Simulation summary

- Ti2VMn5B2 in P4/mbm: r2SCAN quadrupole coupling size (V) 2.53 MHz, highest NQR line (V) 0.542 MHz, field gradient Vzz (B) -0.29 ×10²¹ V/m², field gradient's asymmetry (B) 0.33, quadrupole coupling size (B) 0.289 MHz, highest NQR line (B) 0.147 MHz
- SrRuF6 in R-3m: r2SCAN quadrupole coupling size (Ru) 278 MHz, highest NQR line (Ru) 81.6 MHz, field gradient Vzz (F) 13.2 ×10²¹ V/m², field gradient's asymmetry (F) 0.02
- ZnRh$_9$Mn$_2$ in P4/mmm: r2SCAN quadrupole coupling size (Zn) 0.921 MHz, highest NQR line (Zn) 0.273 MHz
- MgCoP in P4/nmm: r2SCAN quadrupole coupling size (Co) 9.10 MHz, highest NQR line (Co) 1.95 MHz, field gradient Vzz (P) -1.91 ×10²¹ V/m², field gradient's asymmetry (P) 0.00
- Pd$_5$ZrSb in P4/mmm: r2SCAN quadrupole coupling size (Sb) 37.0 MHz, highest NQR line (Sb) 11.1 MHz
- Al$_4$MnLa in Pmma: r2SCAN quadrupole coupling size (Mn) 22.7 MHz, highest NQR line (Mn) 6.77 MHz
- CuCaGe$_2$O$_6$ in P2$_1$/c: r2SCAN+U quadrupole coupling size (Cu) 90.9 MHz, highest NQR line (Cu) 47.5 MHz
- NiFe$_2$Cr in Cmm2: r2SCAN quadrupole coupling size (Ni) 4.03 MHz, highest NQR line (Ni) 2.03 MHz
- GaPd$_2$LaSi in P4/nmm: r2SCAN quadrupole coupling size (Ga) 12.8 MHz, highest NQR line (Ga) 6.38 MHz, field gradient Vzz (Si) -0.31 ×10²¹ V/m², field gradient's asymmetry (Si) 0.00
- ScCuCl$_4$ in C2/c: r2SCAN+rVV10 quadrupole coupling size (Sc) 2.18 MHz, highest NQR line (Sc) 0.448 MHz
- InPd$_6$Ba$_2$B in R-3m: r2SCAN quadrupole coupling size (Pd) 106 MHz, highest NQR line (Pd) 30.9 MHz, field gradient Vzz (In) -25.2 ×10²¹ V/m², field gradient's asymmetry (In) 0.00, quadrupole coupling size (In) 470 MHz, highest NQR line (In) 78.4 MHz
- Cu$_2$SbBr$_6$ in C2/m: r2SCAN+U+rVV10 quadrupole coupling size (Sb) 97.1 MHz, highest NQR line (Sb) 28.7 MHz
- Cl8KRb3Tl4 in R-3m, rhombohedral: r2SCAN+rVV10 quadrupole coupling size (K) 0.321 MHz, highest NQR line (K) 0.160 MHz
- Sc2ZrCo4Ge4 in Immm: r2SCAN quadrupole coupling size (Zr) 6.73 MHz, highest NQR line (Zr) 1.91 MHz, field gradient Vzz (Co) 3.51 ×10²¹ V/m², field gradient's asymmetry (Co) 0.89, quadrupole coupling size (Co) 35.6 MHz, highest NQR line (Co) 6.98 MHz
- Sr2NiRh4Sn3 in P-4m2: r2SCAN quadrupole coupling size (Ni) 4.17 MHz, highest NQR line (Ni) 2.09 MHz
- HfZrFeGe2 in C2/m: r2SCAN quadrupole coupling size (Zr) 15.5 MHz, highest NQR line (Zr) 4.33 MHz, field gradient Vzz (Fe) 2.83 ×10²¹ V/m², field gradient's asymmetry (Fe) 0.48
- InTi$_2$C in R-3m: r2SCAN quadrupole coupling size (In) 470 MHz, highest NQR line (In) 78.4 MHz, field gradient Vzz (C) 0.15 ×10²¹ V/m², field gradient's asymmetry (C) 0.00